We ran DFT (r2SCAN) on L12-ordered CoNi₃ and found that its stiffness matrix element C11 is 293 GPa, its stiffness matrix element C12 is 174 GPa and its stiffness matrix element C44 is 123 GPa. We ran r²SCAN shifted to the HSE06 gap on RaAmO3 in R-3c and found that its refractive index extrapolated to infinite wavelength is 2.35, its electronic dielectric constant is 5.52, its index of refraction n for 589 nm light is 2.62, its long-wavelength birefringence is 0.382, its birefringence at a wavelength of 589 nm is 0.703 and its photon energy at which the direct absorption coefficient reaches 1 μm⁻¹ is 2.86 eV. We ran DFT (r2SCAN) on monoclinic ordered Mg₀.₂₅Cd₀.₇₅S₀.₅Te₀.₅ in Cm and found that its average distance d_avg from S to the 4 nearest atoms is 2.543 Å. We ran r²SCAN+rVV10 shifted to the HSE06 gap on orthorhombic BaCdGeS₄ in Fdd2 and found that its photon energy at which the direct absorption coefficient reaches 1 μm⁻¹ is 4.00 eV, its theoretical optical absorption onset relative to Eg is 0.22 eV, its photon energy at which the direct absorption coefficient reaches 10 μm⁻¹ is 4.24 eV, its absorption coefficient at 589 nm from direct transitions is 0.00 per μm and its η_max of an ideal 0.5 μm thick solar cell (direct transitions only) is 0.1 %. We ran DFT (r2SCAN) on tetragonal Nb₅GaP₂ in I4/mcm and found that its Nb 4d partial density of states at the Fermi level per eV per Nb atom is 0.69, its Ga 4s partial density of states at the Fermi level per eV per Ga atom is 0.006, its Ga 4p partial density of states at the Fermi level per eV per Ga atom is 0.099 and its P 3p partial density of states at the Fermi level per eV per P atom is 0.10. We ran r²SCAN+rVV10 with HSE06 band edges on a film of F4̄3m ZnSe(110) on P4̄m2 AlInP₂(100) [zincblende (110)] and found that its valence band lineup (ZnSe measured from AlInP₂) is -0.358 eV and its conduction band lineup (ZnSe measured from AlInP₂) is -0.204 eV. When tetragonal Sr₄Ti₃O₁₀ in I4/mmm is calculated with DFT (r2SCAN), the density ρ is 5.06 g/cm^3, the formation energy ΔEcp relative to the most competing phases is -1 meV/atom and the atomization energy per atom is 6.32 eV per atom. When rhombohedral VFeF₆ in R3̄ is calculated with hybrid DFT (HSE06) (remark: doubtful), the theoretical band-gap energy is 2.5 eV. We ran HSE06+SOC on electrons in rhombohedral HfNi₃ in R3̄m and found that its max. power factor/τ (T = 300 K) is 1.1 ×10¹⁰ W/(m K² s) and its max. power factor/τ (T = 600 K) is 0.64 ×10¹⁰ W/(m K² s). We ran hybrid DFT (HSE06) on tetragonal MnFeAl₂ in P4/mmm (remark: doubtful: it relaxed to a cell whose proportions differ from the given one's by over 8%) and found that its softest optical mode frequency at q = 0 (negative if unstable) is 147.2 cm-1. We ran DFT (r2SCAN) on orthorhombic Ta₃W₃Mo₂ in Immm and found that its bare Drude plasma energy is 6.69 eV, its minimum unscreened ħω_p over polarizations is 5.53 eV, its plasmonic figure of merit −ε′/ε″ at 633 nm is 0.10, its solar absorptance of an opaque sample is 35 %, its daylight transmittance of a 10 nm film is 19 % and its spectral width of the hyperbolic regime is 0.00 eV. When orthorhombic MnCo₄Cd₂In in Pmmm is calculated with DFT (r2SCAN) (remark: doubtful), the softest optical mode frequency at q = 0 (negative if unstable) is -192.5 cm-1.